{"formula": "HfZr2SiO8", "sg": "P-4m2", "xc": "MACE-MPA-0 (machine-learned potential)", "unit cell volume [Å³]": 133.6, "number of atoms in the cell": 12, "volume per atom [Å³]": 11.13}
{"formula": "Sr2SbBr", "sg": "#123", "xc": "r²SCAN", "unit cell volume [Å³]": 144.2, "number of atoms in the cell": 4}
{"formula": "rock-salt BaSe", "sg": "Fm-3m", "xc": "PBEsol", "unit cell volume (8 atoms) [Å³]": 281.1, "volume per atom [Å³]": 35.14}
{"formula": "TcPt3O6", "sg": "Cmmm", "xc": "PBEsol", "unit cell volume (Z = 2) [Å³]": 223.3}
{"formula": "Ca2P2O7", "sg": "#12", "xc": "r²SCAN", "unit cell volume (22 atoms) [Å³]": 287.1}
{"formula": "ScNbF8", "sg": "#38", "xc": "r²SCAN+rVV10", "unit cell volume (Z = 2) [Å³]": 231.7}
{"formula": "ZrTi2Si2", "sg": "#139", "xc": "r²SCAN", "unit cell volume [Å³]": 167.1, "number of formula units Z": 2, "volume per atom [Å³]": 16.71}
{"formula": "MgCdS2", "sg": "#160", "xc": "PET-OMat-S+D3(BJ) (machine-learned potential)", "unit cell volume (hexagonal axes) [Å³]": 284.2, "number of formula units Z": 3}
{"formula": "TiPdCu", "sg": "#107", "xc": "PBEsol", "unit cell volume [Å³]": 83.69, "number of atoms in the cell": 6, "volume per atom [Å³]": 13.95}
{"formula": "MgHgGePbP4", "sg": "#82", "xc": "HSE06", "unit cell volume [Å³]": 387.8, "number of atoms in the cell": 16}
{"formula": "ordered Si0.5Ge0.5", "sg": "#194", "xc": "PBE", "unit cell volume (4 atoms) [Å³]": 74.31}
{"formula": "Sc2SiSe", "sg": "R-3m", "xc": "r²SCAN+D3(BJ)-ATM", "unit cell volume (hexagonal axes, Z = 3) [Å³]": 244.2}
{"formula": "fluorite-type SnO2", "xc": "PBE", "unit cell volume (12 atoms) [Å³]": 134.9, "volume per atom [Å³]": 11.24}
{"formula": "TaMo3", "sg": "Pm-3n", "xc": "PW91", "unit cell volume (8 atoms) [Å³]": 133.8}
{"formula": "rammelsbergite (NiAs2)", "sg": "#58", "xc": "PBE", "unit cell volume [Å³]": 101.3, "number of formula units Z": 2, "volume per atom [Å³]": 16.88}
{"formula": "TlIn2SbS4", "sg": "#121", "xc": "PBE", "unit cell volume (Z = 2) [Å³]": 476.3, "volume per atom [Å³]": 29.77}
{"formula": "SrLa2Sn2As4", "sg": "P-3m1", "xc": "r²SCAN+rVV10", "unit cell volume (Z = 1) [Å³]": 257.7}
{"formula": "MnCo2Ga3", "sg": "#123", "xc": "HSE06", "remark": "doubtful", "unit cell volume [Å³]": 80.07, "number of atoms in the cell": 6}
{"formula": "In2Al5N4As3", "sg": "#160", "xc": "HSE06", "unit cell volume (hexagonal axes) [Å³]": 672.9, "number of formula units Z": 3, "volume per atom [Å³]": 16.02}
{"formula": "antiperovskite Sc3AlC", "sg": "Pm-3m", "xc": "rev-vdW-DF2", "unit cell volume (Z = 1) [Å³]": 90.42}
{"formula": "KSrCaYTe4", "sg": "#74", "xc": "r²SCAN+rVV10", "unit cell volume [Å³]": 1112, "number of formula units Z": 4}
{"formula": "NbAsP", "sg": "Cm", "xc": "HISS", "unit cell volume (12 atoms) [Å³]": 199.6, "volume per atom [Å³]": 16.63}
{"formula": "Ba2OsO6", "sg": "#164", "xc": "SevenNet-l3i5+D3(BJ) (machine-learned potential)", "unit cell volume [Å³]": 131.8, "number of atoms in the cell": 9}
{"formula": "RbKAl2Cl8", "sg": "#65", "xc": "r²SCAN+rVV10", "unit cell volume [Å³]": 620.0, "number of formula units Z": 2}
{"formula": "KHg2", "sg": "Imma", "xc": "r²SCAN", "unit cell volume [Å³]": 378.4, "number of atoms in the cell": 12, "volume per atom [Å³]": 31.54}
{"formula": "Ti4InAl", "sg": "P-6m2", "xc": "SOGGA11", "unit cell volume [Å³]": 110.6, "number of formula units Z": 1}
{"formula": "C12H16N2O2S", "sg": "#2", "xc": "r²SCAN+rVV10", "unit cell volume (66 atoms) [Å³]": 588.1}
{"formula": "Ba2BiNbO6", "sg": "#123", "xc": "PBE", "unit cell volume [Å³]": 161.7, "number of atoms in the cell": 10}
{"formula": "WPt2Al", "sg": "P4/mmm", "xc": "r²SCAN", "unit cell volume (4 atoms) [Å³]": 59.26}
{"formula": "CdHgZnS3", "sg": "#25", "xc": "r²SCAN", "unit cell volume [Å³]": 281.4, "number of formula units Z": 2, "volume per atom [Å³]": 23.45}
{"formula": "RbLaTiNbO6", "sg": "F-43m", "xc": "PBEsol", "unit cell volume (40 atoms) [Å³]": 498.6}
{"formula": "Zr2AsTe2", "sg": "#166", "xc": "r²SCAN+rVV10", "unit cell volume (hexagonal axes) [Å³]": 392.7, "number of atoms in the cell": 15, "volume per atom [Å³]": 26.18}